Compound  Symmetry  Theory  Remark  Result
tetragonal gadolinium rhodium arsenide (GdRh₂As₂)  P4/nmm  PBE+U  -  conventional cell volume 181.5 Å³; number of formula units Z 2
Rb2PdCl4  P4/mmm  DFT-PBE  -  unit cell volume 241.9 Å³; number of formula units Z 1
full-Heusler ScPd₂Sn  -  DFT (r2SCAN)  -  conventional cell volume (16 atoms) 280.3 Å³
monoclinic indium selenide (In₂Se₅)  C2  r2SCAN+rVV10  -  volume of the unit cell (Z = 2) 395.6 Å³
orthorhombic lithium sodium sulfide (LiNa₅S₆)  Amm2  AM05  -  unit cell volume 527.2 Å³; number of atoms in the cell 24
rhombohedral magnesium thioaluminate  R3̄m  rev-vdW-DF2  -  cell volume (hexagonal axes, Z = 3) 433.9 Å³; volume per atom 20.66 Å³
cubic NbIr₃ intermetallic  Pm3̄m  r2SCAN+D3(BJ)-ATM  -  unit-cell volume (Z = 1) 58.97 Å³
rhombohedral C1 Ge5 Si8  R3m  DFT (LDA)  -  unit-cell volume (hexagonal axes, 42 atoms) 795.4 Å³; volume per atom 18.94 Å³
monoclinic lutetium scandium niobium oxide (LuScNb₂O₈)  Cm  DFT-PBEsol  -  unit cell volume 338.8 Å³; number of formula units Z 2
Y(SH)2Cl  P21/m  r2SCAN+rVV10  -  unit cell volume (Z = 2) 219.7 Å³
rhombohedral rubidium lithium aluminum fluoride (Rb₂LiAlF₆)  R3̄m  DFT (r2SCAN)  -  unit cell volume (hexagonal axes, Z = 6) 808.8 Å³
tetragonal As2 In7 P2 Sb3  I4̄m2  SCAN+rVV10  -  unit cell volume (Z = 2) 834.3 Å³; volume per atom 29.80 Å³
MnP-type iron monophosphide  -  DFT-PBE  -  volume of the conventional unit cell 90.77 Å³; number of atoms in the cell 8
cubic tellurium  Pm3̄m  AM05  -  volume of the conventional unit cell (1 atom) 31.44 Å³
α-aluminum hydride  -  PET-MAD (a learned potential that was trained on r2SCAN), at its own relaxed structure and not DFT's  -  unit cell volume (hexagonal axes) 204.7 Å³; number of atoms in the cell 24
Ti4IrAu  P4/mmm  optB88-vdW  -  unit cell volume (Z = 1) 97.65 Å³
rhombohedral S1 Sn8 Te7  R3m  r2SCAN+rVV10  -  volume of the unit cell (hexagonal axes) 1504 Å³; number of formula units Z 3
monoclinic As1 Mg2 Sb3 Sr4  Cm  DFT (r2SCAN)  -  cell volume V 660.7 Å³; number of atoms in the cell 20; volume per atom 33.03 Å³
PbCdSnTe3  P3m1  DFT (r2SCAN)  -  conventional cell volume 190.3 Å³; number of formula units Z 1
cubic SrMg intermetallic  Pm3̄m  DFT-PBE  -  unit-cell volume (Z = 1) 73.34 Å³
cubic CaZn intermetallic  Pm3̄m  PET-OMAD-S (machine-learned potential)  -  cell volume 47.06 Å³; number of atoms in the cell 2; volume per atom 23.53 Å³
monoclinic Fe₂PdMn₆ intermetallic  C2/m  MACE-MPA-0 (machine-learned potential)  not the ground state  cell volume V (Z = 2) 216.4 Å³; volume per atom 12.02 Å³
MnP-type platinum monogermanide  -  MACE-MPA-0 (machine-learned potential)  -  cell volume 134.2 Å³; number of atoms in the cell 8; volume per atom 16.77 Å³
trigonal S5 Se1 Zn6  P3m1  DFT (LDA)  -  volume of the unit cell (12 atoms) 230.5 Å³
face-centered cubic iridium  -  DFT-PBE  -  volume of the conventional unit cell 57.86 Å³; number of atoms in the cell 4
CsCl-type cesium iodide  -  r2SCAN+rVV10  -  unit cell volume 93.36 Å³; number of atoms in the cell 2
Ti3Pt3Ge2C  I-4m2  PBEsol0  -  unit-cell volume (18 atoms) 286.3 Å³
PaU4O10  I4/m  r2SCAN+U  -  cell volume 411.3 Å³; number of atoms in the cell 30
rhombohedral Ba2 Cl1 P1  R3̄m  DFT (r2SCAN)  -  volume of the conventional unit cell (hexagonal axes) 427.0 Å³; number of atoms in the cell 12; volume per atom 35.58 Å³
GdCoPb5  P4/mmm  PET-OMat-S (machine-learned potential)  -  volume of the conventional unit cell 189.0 Å³; number of formula units Z 1
hexagonal MgPdGa intermetallic  P6̄2m  DFT (r2SCAN)  -  cell volume V 146.4 Å³; number of formula units Z 3; volume per atom 16.27 Å³
tetragonal WAgPtNi intermetallic  I4̄m2  r2SCAN+rVV10  -  conventional cell volume (8 atoms) 114.0 Å³; volume per atom 14.25 Å³